First-principles data

zircon-type scandium(III) phosphate in I41/amd, No. 141 was studied in SCAN, where its cell volume V (Z = 4) equals 250.3 Å³.
hexagonal KHgAs in P63/mmc, No. 194 was studied in r²SCAN+rVV10, where its unit cell volume equals 173.7 Å³ and its number of atoms in the cell equals 6.
Within r²SCANh, monoclinic Sr2MgTeO6 in C2/m, No. 12 is found to have a unit cell volume (Z = 2) of 246.8 Å³.
Within DFT (r2SCAN), triclinic LuNiIrB in P1, No. 1 is found to have a unit cell volume of 167.5 Å³, a number of atoms in the cell of 12 and a volume per atom of 13.96 Å³.
rhombohedral TlAgMnSnI6 in R3, No. 146 was studied in optPBE-vdW, where its cell volume V (hexagonal axes) equals 1158 Å³ and its number of atoms in the cell equals 30.
hexagonal MoSeTe in P-6m2, No. 187 was studied in rev-vdW-DF2, where its cell volume (Z = 2) equals 136.9 Å³ and its volume per atom equals 22.82 Å³.
NpTe in Pm-3m was studied in DFT (r2SCAN), where its conventional cell volume equals 55.53 Å³ and its number of atoms in the cell equals 2.
Within PET-OMat-S (machine-learned potential), tetragonal PdNi3 in P4/mmm, No. 123 is found to have a unit cell volume (4 atoms) of 47.96 Å³ and a volume per atom of 11.99 Å³.
Within PET-MAD-S 1.6 (machine-learned potential), rhombohedral Bi2PS in R-3m, No. 166 (remark: doubtful: it relaxed to a cell whose proportions differ from the given one's by over 8%) is found to have a cell volume V (hexagonal axes) of 302.0 Å³ and a number of formula units Z of 3.
Within DFT (r2SCAN), orthorhombic TaNbPt4Al10 in Cmmm, No. 65 is found to have a cell volume of 487.5 Å³ and a number of formula units Z of 2.
monoclinic La3Y2Si5 in C2/m, No. 12 was studied in DFT (r2SCAN), where its volume of the conventional unit cell (80 atoms) equals 1949 Å³.
monoclinic Pt4S3Se3Te2 in Cm, No. 8 was studied in rVV10, where its unit cell volume equals 525.7 Å³ and its number of formula units Z equals 2.
trigonal La3CdHg2 in P-3m1, No. 164 was studied in PET-MAD-S 1.6 (machine-learned potential), where its cell volume (6 atoms) equals 178.9 Å³.
Within DFT (r2SCAN), tetragonal GaB4P4Sb in I-4, No. 82 is found to have a cell volume V (Z = 2) of 285.5 Å³ and a volume per atom of 14.28 Å³.
cubic dimanganese silicate in Fd-3m, No. 227 was studied in DFT (PBE), where its unit-cell volume equals 594.2 Å³ and its number of atoms in the cell equals 56.
Within r²SCAN+U+rVV10, orthorhombic ZnMnCl4 in Cmcm, No. 63 is found to have a cell volume of 542.4 Å³ and a number of atoms in the cell of 24.